{"compound": "AlI12LiZr6", "space_group": "R-3, rhombohedral", "method": "r2SCAN+rVV10", "unit cell volume (hexagonal axes, Z = 3) [Å³]": 1930}
{"compound": "ordered Ni2Si0.5Ge0.5O4", "space_group": "F-43m, cubic", "method": "DFT (PBEsol)", "conventional cell volume (56 atoms) [Å³]": 534.1}
{"compound": "As3In7N3Sb", "space_group": "Imm2, orthorhombic", "method": "PET-OMAD-S (machine-learned potential)", "unit cell volume (Z = 2) [Å³]": 635.7}
{"compound": "Al4NiY", "space_group": "Cmcm, orthorhombic", "method": "DFT (r2SCAN)", "unit cell volume (Z = 4) [Å³]": 409.0}
{"compound": "P2Si2TaV", "space_group": "P4mm, tetragonal", "method": "DFT (PBEsol)", "unit cell volume [Å³]": 83.36, "number of atoms in the cell": 6}
{"compound": "Cd2Pb3Te5", "space_group": "R-3m, rhombohedral", "method": "DFT (PBEsol)", "conventional cell volume (hexagonal axes) [Å³]": 922.0, "number of formula units Z": 3}
{"compound": "orthorhombic platinum silicide", "space_group": "Pnma, orthorhombic", "method": "DFT (PBE)", "cell volume V (8 atoms) [Å³]": 123.0, "volume per atom [Å³]": 15.37}
{"compound": "Co3Ga9Sc2", "space_group": "Cmcm, orthorhombic", "method": "DFT (PBE)", "conventional cell volume (Z = 4) [Å³]": 844.5}
{"compound": "HgSe3TeZn3", "space_group": "P3m1, trigonal", "method": "r2SCAN+rVV10", "conventional cell volume [Å³]": 202.1, "number of formula units Z": 1, "volume per atom [Å³]": 25.26}
{"compound": "CoMn2", "space_group": "P-3m1, trigonal", "method": "DFT (PBEsol)", "remark": "doubtful", "unit cell volume (6 atoms) [Å³]": 66.78}
{"compound": "CuNbNiRu", "space_group": "Pmmm, orthorhombic", "method": "hybrid DFT (HSE06)", "unit cell volume [Å³]": 52.50, "number of formula units Z": 1}
{"compound": "NbSe4Sn", "space_group": "C2/m, monoclinic", "method": "optB88-vdW", "cell volume [Å³]": 310.1, "number of formula units Z": 2}
{"compound": "BaZnO2", "space_group": "P4/nmm", "method": "PBEsol+D3(BJ)", "cell volume V [Å³]": 116.3, "number of formula units Z": 2}
{"compound": "BaBi2", "space_group": "P2_1/m, monoclinic", "method": "hybrid DFT (HSE06)", "cell volume V [Å³]": 227.4, "number of atoms in the cell": 6}
{"compound": "Rb2ScTlCl6", "space_group": "Fm-3m", "method": "DFT-LDA", "unit-cell volume (Z = 4) [Å³]": 1219, "volume per atom [Å³]": 30.48}
{"compound": "Cr2Te4Ti", "space_group": "C2/m, monoclinic", "method": "DFT (PBEsol)", "volume of the conventional unit cell (Z = 2) [Å³]": 323.2}
{"compound": "Au2Hf6PdW3", "space_group": "Cmmm, orthorhombic", "method": "PET-MAD-S 1.6 (machine-learned potential)", "unit-cell volume (24 atoms) [Å³]": 445.2}
{"compound": "NaBa3TaS6", "space_group": "R-3c", "method": "r2SCAN+rVV10", "unit-cell volume (hexagonal axes, Z = 6) [Å³]": 1723}
{"compound": "Ag2Cl3K", "space_group": "Immm, orthorhombic", "method": "DFT (PBEsol)", "unit cell volume (12 atoms) [Å³]": 276.1}
{"compound": "GaO3Sc", "space_group": "Cm, monoclinic", "method": "DFT (PBE)", "unit cell volume (20 atoms) [Å³]": 232.2, "volume per atom [Å³]": 11.61}
{"compound": "silver orthovanadate", "space_group": "P-43m, cubic", "method": "MACE-MPA-0 (machine-learned potential)", "cell volume V (Z = 1) [Å³]": 129.4}
{"compound": "AgCa2CuNiO2S2", "space_group": "I-4m2, tetragonal", "method": "DFT (r2SCAN)", "remark": "doubtful", "volume of the conventional unit cell [Å³]": 269.9, "number of formula units Z": 2}
{"compound": "Hg3STe2", "space_group": "P3m1, trigonal", "method": "Stillinger-Weber (force field)", "volume of the conventional unit cell [Å³]": 183.1, "number of formula units Z": 1}
{"compound": "Te2SeO9", "space_group": "P-3m1", "method": "PET-OMat-S (machine-learned potential)", "volume of the unit cell [Å³]": 161.7, "number of atoms in the cell": 12}
{"compound": "BaGeO2S", "space_group": "Cmcm, orthorhombic", "method": "DFT (r2SCAN)", "volume of the unit cell [Å³]": 403.8, "number of atoms in the cell": 20, "volume per atom [Å³]": 20.19}
{"compound": "Ge2LaRu2", "space_group": "I4/mmm, tetragonal", "method": "DFT (r2SCAN)", "unit cell volume [Å³]": 188.2, "number of formula units Z": 2, "volume per atom [Å³]": 18.82}
{"compound": "Y3TiBi5", "space_group": "P63/mcm", "method": "r2SCAN+rVV10", "unit-cell volume [Å³]": 486.4, "number of atoms in the cell": 18}
{"compound": "LiScO2", "space_group": "R-3m", "method": "DFT (PBEsol)", "unit cell volume (hexagonal axes, Z = 3) [Å³]": 120.4}
{"compound": "MnRu3", "space_group": "Pmmn, orthorhombic", "method": "DFT (r2SCAN)", "unit cell volume (Z = 2) [Å³]": 102.7}
{"compound": "HfW2O8", "space_group": "C2/m", "method": "hybrid DFT (HSE06)", "conventional cell volume [Å³]": 374.2, "number of formula units Z": 2, "volume per atom [Å³]": 17.01}
{"compound": "AsNa", "space_group": "P4/mmm, tetragonal", "method": "SevenNet-l3i5 (machine-learned potential)", "volume of the conventional unit cell [Å³]": 41.07, "number of atoms in the cell": 2}
{"compound": "GePb", "space_group": "F-43m, cubic", "method": "DFT (PBE)", "conventional cell volume (Z = 4) [Å³]": 268.5}